* cubic SrPtTe (P2₁3): r2SCAN+rVV10 total spin moment per formula unit 0.00 μB
* monoclinic Ga₃TiO₆ (P2₁/m): r2SCAN+U magnetic moment per formula unit 0.00 μB
* trigonal Pb₅BiTe₆ (P3̄m1): vdW-DF-cx magnetic moment 0.00 μB per formula unit
* hexagonal YHTe (P6̄m2): r2SCAN+rVV10 magnetic moment 0.00 μB per formula unit
* tetragonal CoNiMn₂ (P4/mmm): revTPSS net moment 9.06 μB/formula unit
* orthorhombic CsMnBr₂Cl₃ (Imma): r2SCAN+rVV10 total magnetic moment per formula unit 0.00 μB
* CoGa4Al (I4/mcm): r2SCAN meta-GGA magnetic moment 0.00 μB per formula unit
* GdCuO3 (R-3c): r2SCAN meta-GGA net magnetic moment per f.u. 0.00 Bohr magnetons
* cubic FeRh₂In (Fm3̄m): GGA-PBEsol net magnetic moment 4.23 μB/formula unit
* trigonal SnI₂ (tin(II) iodide) (P3̄m1): HSE06+D3 net magnetic moment per f.u. 0.00 Bohr magnetons
* orthorhombic Na₄V₂O₇ (P2₁2₁2₁): r2SCAN meta-GGA net moment 0.00 μB/formula unit
* orthorhombic Zr₂AgSi (Cmcm): r2SCAN meta-GGA magnetic moment 0.00 μB/formula unit
* orthorhombic VFe₇Co₄ (Immm): r2SCAN meta-GGA total spin moment 24.75 μB/formula unit
* tetragonal K₂Pd₅AlAs₂ (I4/mmm): r2SCAN meta-GGA net magnetic moment 0.00 μB per formula unit
* rhombohedral La₂Pd₁₅Cd₂ (R3̄m): r2SCAN meta-GGA net magnetic moment 0.00 μB per formula unit
* rhombohedral Ni₂Cu₂Zn₃Ge (R3̄m): r2SCAN+rVV10 magnetic moment 0.00 μB/formula unit